MgS (R3m, rhombohedral) by r2SCAN (remark: signs depend on the cell's orientation) → EO coefficient r33 1.13 pm/V, EO coefficient r13 -0.28 pm/V, EO coefficient r51 -0.22 pm/V, EO coefficient r22 0.08 pm/V
LuAlB2O6 (R-3, rhombohedral), (0001) biaxial strain, ε = +2.4% by PBEsol → volume per atom 9.7 Å^3/atom
RaSr2CoO5 (I4/mcm) by r²SCAN+U (remark: One compound that might be among its lowest competing phases, Ra8Co7O21 (structure by analogy, space group Fdd2, with 72 atoms in its primitive cell), went uncalculated, so the energy above the hull may be too low) → convex hull distance ΔE_hull 0.0 meV/atom
MnPt4Ni3 (I4/mmm) by r2SCAN (remark: doubtful) → volume per atom 13.5 Å^3/atom
Rh2O3(001) slab (Pbcn, orthorhombic), half a layer of O termination above O and Rh by r2SCAN → Δz of surface O (positive away from the slab center) -0.16 Å
In2MoSbO8 (Cmmm, orthorhombic) by HSE06 → largest magnitude of the magnetisation integrated over one Mo-centred atomic sphere 0.52 μ_B
LaCoNiP2 (I-4m2, tetragonal) by HSE12 (remark: doubtful: it relaxed to a cell whose proportions differ from the given one's by over 8%) → density of electronic states g(E) within roughly 0.2 eV on either side of the Fermi level 0.290 states/eV per atom, spin polarisation in the vicinity of the Fermi level -0.57 %, maximum atom-resolved spin moment 1.861 μ_B
Cs2CoNpO6 (I4/mmm, tetragonal) by r²SCAN+U → electron DOS effective mass 40 mₑ, effective density of states in the conduction band at 300 K 6.2e+21 cm⁻³, energy separation to the next conduction band of the same spin 0.00 eV, hole mass 2.2 mₑ, density-of-states mass m_d* for holes 5.0 mₑ, effective density of states at the valence band edge at 300 K 2.8e+20 cm⁻³
MnAu14Al (P4/mmm, tetragonal) by r2SCAN → mean Bader charge on manganese atoms 1.10 e, mean Bader charge on gold atoms -0.20 e, mean Bader charge on aluminum atoms 1.75 e
amorphous Ge78Pb22 oxide by r²SCAN+rVV10 (remark: a learned potential made the glass) → mass per unit volume 5.008 g/cm3, elastic modulus 39.659 GPa, ⟨CN_cation⟩ 4.421, bond length averaged over all bonds 1.976 Å, per-atom formation energy -1.676 eV per atom
Y2Pd2In (P4/mbm), (100) surface, 15.3 Å film by HISS → electron work function 3.19 eV
AgPS(100) slab (Pnma, orthorhombic), slab thickness = 17.7 Å by PBEsol → γ_surf 0.29 J/m2
Ca2Au7Al12 (P-3, trigonal) by r2SCAN → mean Bader charge on calcium atoms 1.43 e, mean Bader charge on gold atoms -3.28 e, mean Bader charge on aluminum atoms 1.68 e
BaSe3 (P-421m, tetragonal) by r²SCAN+rVV10 → elastic shear modulus 23 GPa, Young's modulus E 58 GPa
TlPaCl6 (C2/m, monoclinic) by r²SCAN+rVV10 → volume per atom 30.2 Å^3/atom
Ca2VO3 (Immm, orthorhombic), double counting: following, bands: r2scan, kelvin: 600 by r²SCAN+DMFT at 600 K, paramagnetic → E_g (DMFT, paramagnetic) 0.0 eV, largest long-time local moment (z component, paramagnetic DMFT) 1.88 μ_B, highest DMFT-calculated instantaneous local moment along the quantization axis 2.30 μ_B